orthorhombic VOClBr (Imm2, no. 44), ultrathin sheet, thickness of 2 layers by PBE+D3(BJ) => cleaving energy 0.28 J/m²
orthorhombic ordered Sn<sub>0.5</sub>Ge<sub>0.5</sub>S (Pmc2<sub>1</sub>, no. 26), ultrathin sheet, thickness of 3 layers by rev-vdW-DF2 => cleaving energy 0.59 J/m²
2H graphite (carbon), ultrathin sheet, thickness of 2 layers by rev-vdW-DF2 => cleaving energy 0.40 J/m²
rhombohedral gallium monosulfide (GaS) (R3m, no. 160), ultrathin sheet, thickness of 3 layers by LDA => cleaving energy 0.14 J/m²
monoclinic MoWO<sub>4</sub>Br<sub>4</sub> (Pm, no. 6), ultrathin sheet, 1 monolayer by rev-vdW-DF2 => cleaving energy 0.11 J/m²
In4TeSSe2 (Cm), sheet, 1 layer by PBE+D3(BJ) => cleaving energy 0.30 J/m²
monoclinic PtSnTiSe<sub>6</sub> (Cm, no. 8), ultrathin sheet, thickness of 2 layers by PET-OMat-S+D3(BJ) (machine-learned potential) => cleaving energy 0.50 J/m²
monoclinic SO<sub>6</sub>I<sub>2</sub> (C2/c, no. 15), ultrathin sheet, thickness of 2 layers by PBE+D3(BJ) => cleaving energy 0.25 J/m²
monoclinic ordered WS<sub>0.5</sub>Se<sub>1.5</sub> (C2/m, no. 12), ultrathin sheet, 1 monolayer by PET-MAD-S 1.6+D3(BJ) (machine-learned potential) => cleaving energy 0.44 J/m²
monoclinic SnHfS<sub>2</sub>Se<sub>2</sub> (Pm, no. 6), ultrathin sheet, 1 monolayer by MACE-MPA-0+D3(BJ) (machine-learned potential) => cleaving energy 0.42 J/m²
tetragonal SnPbO<sub>2</sub> (I-4m2, no. 119), ultrathin sheet, thickness of 2 layers by rVV10 => cleaving energy 0.52 J/m²
rhombohedral ordered InSe<sub>0.5</sub>S<sub>0.5</sub> (R3m, no. 160), ultrathin sheet, thickness of 4 layers by r2SCAN+D4 => cleaving energy 0.21 J/m²
alpha-zirconium nitride iodide, ultrathin sheet, thickness of 2 layers by CHGNet 0.3.0+D3(BJ) (machine-learned potential) => cleaving energy 0.30 J/m²
MoSSe (P63mc), sheet, 1 layer by MACE-MPA-0+D3(BJ) (machine-learned potential) => cleaving energy 0.53 J/m²
O1-cobalt(IV) oxide, ultrathin sheet, 1 monolayer by vdW-DF-cx => cleaving energy 0.53 J/m²
monoclinic BiSb<sub>3</sub>Se<sub>4</sub>Te<sub>2</sub> (Pm, no. 6), ultrathin sheet, thickness of 2 layers by PBE+D3(BJ) => cleaving energy 0.42 J/m²
orthorhombic Sn<sub>5</sub>MgO<sub>6</sub> (Pmm2, no. 25), ultrathin sheet, 1 monolayer by MACE-MPA-0+D3(BJ) (machine-learned potential) => cleaving energy 0.60 J/m²
monoclinic SnTiS<sub>4</sub> (P2/m, no. 10), ultrathin sheet, 1 monolayer by PBE+D3(BJ) => cleaving energy 0.40 J/m²
rhombohedral diantimony trisulfide (Sb<sub>2</sub>S<sub>3</sub>) (R-3m, no. 166), ultrathin sheet, thickness of 2 layers by LDA => cleaving energy 0.29 J/m²
rhombohedral PtPdAsI (R3m, no. 160), ultrathin sheet, thickness of 3 layers by PBE+D3(BJ) => cleaving energy 0.79 J/m²
monoclinic Mn<sub>2</sub>P<sub>2</sub>S<sub>3</sub>Te<sub>3</sub> (Cm, no. 8), ultrathin sheet, thickness of 2 layers by rev-vdW-DF2 => cleaving energy 0.33 J/m²
tetragonal plumbous oxide (PbO) (P4/nmm, no. 129), ultrathin sheet, 1 monolayer by r2SCAN+rVV10 => cleaving energy 0.36 J/m²
ReSTe (R3m), sheet, 1 layer by r2SCAN+rVV10 => cleaving energy 0.48 J/m²
monoclinic TiHf<sub>2</sub>S<sub>6</sub> (C2/m, no. 12), ultrathin sheet, thickness of 2 layers by PBE+D3(BJ) => cleaving energy 0.44 J/m²
InNbP2Br2 (Pm), sheet, 1 layer by PBE+D3(BJ) => cleaving energy 0.34 J/m²
rhombohedral GeBi<sub>2</sub>Te<sub>4</sub> (R-3m, no. 166), ultrathin sheet, 1 monolayer by vdW-DF-cx => cleaving energy 0.38 J/m²
Zr2SSe2Te (Pm), sheet, 1 layer by PBE+D3(BJ) => cleaving energy 0.43 J/m²
tetradymite-type Sb2SeTe2 (R-3m), sheet, 3 layers by PET-OMAD-S+D3(BJ) (machine-learned potential) => cleaving energy 0.73 J/m²
tetragonal CdTeMoO<sub>6</sub> (P-42<sub>1</sub>m, no. 113), ultrathin sheet, thickness of 2 layers by r2SCAN+D3(BJ) => cleaving energy 0.56 J/m²
β-gallium monoselenide (P6<sub>3</sub>/mmc, no. 194), ultrathin sheet, thickness of 4 layers by PET-OMAD-S+D3(BJ) (machine-learned potential) => cleaving energy 0.49 J/m²
monoclinic SnHfSe<sub>4</sub> (P2/m, no. 10), ultrathin sheet, thickness of 3 layers by PBE+D3(BJ) => cleaving energy 0.40 J/m²
monoclinic Ni<sub>2</sub>P<sub>2</sub>As<sub>3</sub>F<sub>3</sub> (Cm, no. 8), ultrathin sheet, thickness of 2 layers by rev-vdW-DF2 => cleaving energy 0.20 J/m²